Simulation summary

tetragonal CuAlSe₂(110) on top of tetragonal BaTiO₃(110)
functional: r2SCAN+rVV10 with HSE06 band edges
valence offset (film less substrate): 2.62 eV
conduction offset (film less substrate): 1.65 eV

U2Co3Ge (space group P63/mmc)
functional: DFT-r2SCAN
resistivity times mean free path along worst axis: 23.4 ×10⁻¹⁶ Ω m²

monoclinic Y₄GeAs₂Se (space group P2/m)
functional: DFT-r2SCAN
reflectance (450 nm): 34 %
reflectance (550 nm): 35 %
reflectance (633 nm): 34 %
reflectance (650 nm): 34 %

cubic Ag₃VTe₄ (silver vanadium telluride) (space group P-43m), for T = 300 K
functional: r2SCAN+rVV10
cubic forces at classical thermal displacements percent of harmonic: 22
four phonon percent of heat carrying phonons scattering: 37
tunnelling percent of conductivity: 3

tetragonal V₃Ni₂BiNa₂O₁₂ (space group I4₁/acd)
functional: r2SCAN+U
remark: the magnetic order is undecided
largest atomic moment: 1.70 μB
magnetisation: 0.00 T
lead of parallel spins over the best other order: -1 meV per magnetic atom

Pb5SnS6 (space group C2/m), (010) surface, 12.5 Å film
functional: DFT-PBEsol
surface energy: 0.37 J/m2

TiFe2Ga4 (space group I4/mmm)
functional: DFT-r2SCAN
density: 6.61 g/cm³
cohesive energy: 3.74 eV/atom
states at Fermi level: 0.488 per eV per atom

monoclinic Ag₃MnBr₈ (silver manganese bromide) (space group C2/m)
functional: r2SCAN+U+rVV10
mean Bader charge (Ag): 0.65 e
mean Bader charge (Mn): 1.35 e
mean Bader charge (Br): -0.41 e

SmAuAl (space group Pnma)
functional: DFT-r2SCAN
elastic constant (C11): 158 GPa
elastic constant (C12): 52.8 GPa
elastic constant (C13): 67.0 GPa
elastic constant (C22): 165 GPa
elastic constant (C23): 78.8 GPa
elastic constant (C33): 136 GPa

C5H10Ag2N4S2 (space group P2/c)
functional: r2SCAN+rVV10
electrons per atom (filled shells, H 1s): 0.6
band centre from the valence band top (filled shells, H 1s): -5.74 eV
electrons per atom (filled shells, S 3p): 4.3
band centre from the valence band top (filled shells, S 3p): -3.00 eV

tetragonal HfSnO₄ (hafnium tin oxide) (space group P-4m2)
functional: DFT-PBEsol
mean electron effective mass: 0.29 m_e

tetragonal Pd₅SnP (palladium tin phosphide) (space group P4/mmm)
functional: DFT-r2SCAN
elastic constant (C11): 223 GPa
elastic constant (C12): 170 GPa
elastic constant (C13): 131 GPa
elastic constant (C33): 234 GPa
elastic constant (C44): 41.2 GPa
elastic constant (C66): 65.1 GPa

triclinic C₂H₅KN₃O₄PS (space group P-1)
functional: r2SCAN+rVV10
elastic constant (C24): 3.5 GPa
elastic constant (C25): 3.2 GPa
elastic constant (C26): 7.5 GPa
elastic constant (C34): 4.7 GPa
elastic constant (C35): -1.7 GPa
elastic constant (C36): -0.8 GPa

tetragonal CaNiIrSi₂ (calcium nickel iridium silicide) (space group I-4m2)
functional: DFT-r2SCAN
formation energy: -0.82 eV/atom

orthorhombic Ni-Cu compound Ni₅Cu (space group Amm2)
functional: DFT-r2SCAN
plasma frequency: 6.09 eV
rms Fermi velocity: 3.51 ×10⁵ m/s
resistivity times mean free path: 6.58 ×10⁻¹⁶ Ω m²
lowest plasma frequency: 5.73 eV
highest plasma frequency: 6.73 eV
resistivity times mean free path along best axis: 5.02 ×10⁻¹⁶ Ω m²

rhombohedral Mg₂BaP₂O₈ (space group R-3)
functional: SevenNet-l3i5 (machine-learned potential)
elastic constant C44: 39.41 GPa
Poisson's ratio (Hill average): 0.223

orthorhombic RbAgNpSe₃ (rubidium silver neptunium selenide) (space group Cmcm)
functional: r2SCAN+rVV10 shifted to the HSE06 gap
refractive index at 589 nm (along a): 3.03
refractive index at 589 nm (along b): 2.57
refractive index at 589 nm (along c): 3.91

tetragonal NaCu₂O₄ (sodium copper oxide) (space group I4₁/a)
functional: DFT-r2SCAN
shear modulus: 24 GPa
Young's modulus: 65 GPa

pyrochlore V₂Lu₂O₇
functional: DFT-HSE06
calculated band gap: 2.09 eV

Cs2Mn2Cl7 (space group Cmmm)
functional: r2SCAN+U+rVV10
states at the Fermi level: 0.072 per eV per atom

orthorhombic CsTlZnF₆ (cesium thallium zinc fluoride) (space group Imma)
functional: r2SCAN shifted to the HSE06 gap
refractive index at 589 nm (along a): 1.57
refractive index at 589 nm (along b): 1.53
refractive index at 589 nm (along c): 1.54

NaHSO4·H2O (space group Cc)
functional: DFT-r2SCAN
highest polar longitudinal frequency: 3632 cm-1

monoclinic In-Ga-Sn compound In₂GaSn₂ (space group C2/m)
functional: DFT-r2SCAN
interband ε2 (3 eV): 5.7
interband ε2 (5 eV): 1.4

cubic Ba-Rh-Bi compound BaRh₄Bi₁₂ (space group Im-3)
functional: r2SCAN+rVV10
colour CIELAB (L*): 82
colour CIELAB (a*): -1
colour CIELAB (b*): 2
colour CIELAB (C*): 2

orthorhombic BaRu₂C₂ (barium ruthenium carbide) (space group Fddd)
functional: DFT-r2SCAN
field gradient Vzz (Ba): -4.84 ×10²¹ V/m²
field gradient's asymmetry (Ba): 0.21
quadrupole coupling size (Ba): 27.6 MHz
highest NQR line (Ba): 13.9 MHz
field gradient Vzz (Ru): 6.41 ×10²¹ V/m²
field gradient's asymmetry (Ru): 0.67

rhombohedral KLaS₂ (potassium lanthanum sulfide) (space group R-3m), electrons in the conduction band
functional: HSE06 + spin-orbit coupling
Seebeck coefficient at 600 K (doping 1e+18 per cm³): -635 μV/K
Seebeck coefficient at 600 K (doping 1e+19 per cm³): -437 μV/K
Seebeck coefficient at 600 K (doping 1e+20 per cm³): -243 μV/K
Seebeck coefficient at 600 K (doping 1e+21 per cm³): -86 μV/K

triclinic C₂₆H₂₀O₄ (space group P-1)
functional: r2SCAN+rVV10
electron density of states mass: 9.5 m_e
effective density of conduction states at 300 K: 7.4e+20 per cm³
distance to the next conduction band: 0.00 eV
hole mass: 8.2 m_e
hole density of states mass: 9.9 m_e
effective density of valence states at 300 K: 7.9e+20 per cm³

cubic Ti₈C₇ (titanium carbide) (space group P4₃32)
functional: DFT-r2SCAN
net magnetic moment: 0.00 μB/atom

tetragonal Mg-Hf-Ni compound MgHf₂Ni₉ (space group P4/mmm), (001) in-plane biaxial strain of +0.8%
functional: DFT-PBEsol
density of states within about 0.4 eV of the Fermi level: 0.881 states/eV per atom
spin polarisation near the Fermi level: -16.48 %
largest spin moment on one atom: 0.305 μB
mean in-plane stress, positive in tension: 1.981 GPa

tetragonal V-Zn-Al compound V₂ZnAl (space group P4/mmm)
functional: DFT-r2SCAN
colour CIELAB (L*): 79
colour CIELAB (a*): -1
colour CIELAB (b*): -3
colour CIELAB (C*): 3

tetragonal La₅Zn₂Ge (lanthanum zinc germanide) (space group I4/mcm)
functional: DFT-r2SCAN
volume: 29.4 Å³/atom

(110) orthorhombic Hf₃O₃N₂ surface (space group Cmcm), outermost layer 2 N, subsurface O, from the bulk band edges
functional: DFT-r2SCAN
surface ionization energy: 5.84 eV